Computed values

Cu₄GeNi₂O₁₀Si (space group Cm) | r2SCAN | unit cell volume: 412.4 Å³ | number of formula units Z: 2 | volume per atom: 11.45 Å³
Ag₃PdSn₄ (space group P2/m) | PBEsol | unit cell volume: 173.0 Å³ | number of atoms in the cell: 8